First-principles data

We ran r2SCAN meta-GGA on Sr4Dy2NiAl2O11 (Immm, #71) (remark: 4f moments left out) and found that its total spin moment is 0.00 μB per formula unit.
We ran PBE+U on VIrO4 (I41md, #109) (remark: other calculations of this phase find no net moment) and found that its magnetic moment is 1.73 μB/formula unit.
We ran DFT (PBE) on Hf4CoCu (C2/m, #12) (remark: another spin order may be lower) and found that its total spin moment is 0.71 μB per formula unit.
We ran DFT (PBE) on Ru5Ga3 (Cmmm, #65) (remark: another spin order may be lower) and found that its magnetic moment is 2.08 μB/formula unit.
When Ti2RuCu2 (I4/mmm) is calculated with r2SCAN meta-GGA, the magnetic moment is 0.00 μB per formula unit.
We ran r2SCAN meta-GGA on Ag2AlBS4 (I-4, #82) and found that its magnetic moment is 0.00 μB/formula unit.
When PbFCl-type SrBrF is calculated with r2SCAN meta-GGA, the net magnetisation per formula unit is 0.00 μ_B.
We ran r2SCAN meta-GGA on Na2Cr2AsSe6 (C2/m, #12) and found that its net moment per formula unit is 5.00 μB.
We ran optPBE-vdW on Cu2Sb-type MnAlGe and found that its total spin moment per formula unit is 1.72 μB.
When EuHgSn2P2 (P-3m1, #164) is calculated with r²SCAN+rVV10 (remark: the magnetic order is undecided), the M_tot is 7.01 μB per formula unit.
When Sr3SnS4 (R-3m) is calculated with r2SCAN meta-GGA, the net moment per formula unit is 0.00 μB.
We ran r²SCAN+U on Li4Cr3F12 (Pnnn) (remark: the magnetic order is undecided) and found that its magnetic moment is 10.00 μB/formula unit.